compound  method  cell volume V (Z = 1) [Å³]
cubic perovskite CaCsCl₃  B3PW91  162.9